| compound | space group | functional | result |
|---|---|---|---|
| LaIn(AsO₄)₂ | I4̄, #82 | r2SCAN meta-GGA | field gradient Vzz (La) -2.80 ×10²¹ V/m²; field gradient's asymmetry (La) 0.00; quadrupole coupling size (La) 14.0 MHz; highest NQR line (La) 2.99 MHz; field gradient Vzz (In) 3.63 ×10²¹ V/m²; field gradient's asymmetry (In) 0.00 |
| Sc₃Pd₁₂Al | P4/mmm, #123 | r2SCAN meta-GGA | field gradient Vzz (Al) -0.35 ×10²¹ V/m²; field gradient's asymmetry (Al) 0.00; quadrupole coupling size (Al) 1.24 MHz; highest NQR line (Al) 0.373 MHz |
| YCo₄B₄ | P4₂/nmc, #137 | r2SCAN meta-GGA | field gradient Vzz (B) -0.59 ×10²¹ V/m²; field gradient's asymmetry (B) 0.31; quadrupole coupling size (B) 0.583 MHz; highest NQR line (B) 0.296 MHz |
| Sc₂VGaC | P4/mmm, #123 | r2SCAN meta-GGA | field gradient Vzz (Sc) -8.80 ×10²¹ V/m²; field gradient's asymmetry (Sc) 0.17; quadrupole coupling size (Sc) 46.8 MHz; highest NQR line (Sc) 10.0 MHz; field gradient Vzz (V) -15.3 ×10²¹ V/m²; field gradient's asymmetry (V) 0.00 |
| KNiIrF₆ | Imma, #74 | r2SCAN+U | field gradient Vzz (K) 0.44 ×10²¹ V/m²; field gradient's asymmetry (K) 0.78; quadrupole coupling size (K) 0.643 MHz; highest NQR line (K) 0.353 MHz; field gradient Vzz (Ni) -4.06 ×10²¹ V/m²; field gradient's asymmetry (Ni) 0.06 |
| C₁₀H₁₅CuN₃O₄ | P1̄, #2 | r2SCAN+rVV10 | field gradient Vzz (Cu) -16.0 ×10²¹ V/m²; field gradient's asymmetry (Cu) 0.01; quadrupole coupling size (Cu) 85.1 MHz; highest NQR line (Cu) 42.6 MHz |
| Ba₂ScNbS₆ | R3̄m, #166 | r2SCAN meta-GGA | field gradient Vzz (Sc) -0.93 ×10²¹ V/m²; field gradient's asymmetry (Sc) 0.00; quadrupole coupling size (Sc) 4.95 MHz; highest NQR line (Sc) 1.06 MHz |
| SnF2 | P-3m1 | r2SCAN+rVV10 | field gradient Vzz (F) 9.69 ×10²¹ V/m²; field gradient's asymmetry (F) 0.22 |
| La₂YAlO | P4/mmm, #123 | r2SCAN meta-GGA | field gradient Vzz (Al) -0.81 ×10²¹ V/m²; field gradient's asymmetry (Al) 0.00; quadrupole coupling size (Al) 2.86 MHz; highest NQR line (Al) 0.859 MHz; field gradient Vzz (O) 0.40 ×10²¹ V/m²; field gradient's asymmetry (O) 0.00 |
| CuRuO(AsO₄) | P1̄, #2 | r2SCAN meta-GGA | field gradient Vzz (Cu) -6.72 ×10²¹ V/m²; field gradient's asymmetry (Cu) 0.69; quadrupole coupling size (Cu) 35.8 MHz; highest NQR line (Cu) 19.2 MHz; field gradient Vzz (As) -4.51 ×10²¹ V/m²; field gradient's asymmetry (As) 0.39 |
| Pd₂Pt₄Ag | C2/m, #12 | r2SCAN meta-GGA | field gradient Vzz (Pd) 1.20 ×10²¹ V/m²; field gradient's asymmetry (Pd) 0.03; quadrupole coupling size (Pd) 19.2 MHz; highest NQR line (Pd) 5.75 MHz; field gradient Vzz (Ag) 1.46 ×10²¹ V/m² |
| Lu₅In₃O | I4/mcm, #140 | r2SCAN meta-GGA | field gradient Vzz (O) 0.40 ×10²¹ V/m²; field gradient's asymmetry (O) 0.00; quadrupole coupling size (O) 0.250 MHz; highest NQR line (O) 0.075 MHz |